* C11H15N3O4S (P-1): r2SCAN+rVV10 volume of the conventional unit cell 631.7 Å³, number of formula units Z 2
* K2MgPuS4 (P2/m): r2SCAN volume of the conventional unit cell 197.9 Å³, number of atoms in the cell 8, volume per atom 24.74 Å³